formula	symmetry	functional	V/N [Å³ per atom]
AlCoMoNi	Pmmm	DFT (PBEsol)	12.4
cubic La4O	Pm-3m	DFT (LDA)	26.9